[DFT-r2SCAN] holmium dodecaboride (Fm-3m, #225): EFG tensor eigenvalue V_zz for Ho = 0.00 ×10²¹ V/m², EFG tensor eigenvalue V_zz for B = 1.14 ×10²¹ V/m², B quadrupolar asymmetry parameter η_Q = 0.91, size of the B NMR quadrupolar coupling C_Q = 1.12 MHz, highest NQR transition frequency for B = 0.633 MHz
[DFT-r2SCAN] ScZrB24 (R-3m, #166): EFG tensor eigenvalue V_zz for Sc = 0.06 ×10²¹ V/m², Sc quadrupolar asymmetry parameter η_Q = 0.00, size of the Sc NMR quadrupolar coupling C_Q = 0.318 MHz, highest NQR transition frequency for Sc = 0.068 MHz, EFG tensor eigenvalue V_zz for Zr = -0.18 ×10²¹ V/m², Zr quadrupolar asymmetry parameter η_Q = 0.00
[r²SCAN+rVV10] CsRb2BAs2 (C2/c, #15): EFG tensor eigenvalue V_zz for As = -2.62 ×10²¹ V/m², As quadrupolar asymmetry parameter η_Q = 0.17, size of the As NMR quadrupolar coupling C_Q = 19.7 MHz, highest NQR transition frequency for As = 9.91 MHz
[r²SCAN+rVV10] Ba2CaLaSe4 (P2/m, #10): EFG tensor eigenvalue V_zz for Ca = 0.40 ×10²¹ V/m², Ca quadrupolar asymmetry parameter η_Q = 0.73, size of the Ca NMR quadrupolar coupling C_Q = 0.398 MHz, highest NQR transition frequency for Ca = 0.080 MHz, EFG tensor eigenvalue V_zz for La = 2.59 ×10²¹ V/m², La quadrupolar asymmetry parameter η_Q = 0.49